Formula	Method	Calculated E_g(bottom layer) [eV]	Calculated E_g(top layer) [eV]
PbI2/MoxW1−xTe2 (x = 0.5) vdW heterojunction	HSE06 with r2SCAN's spin-orbit shift	1.29	2.54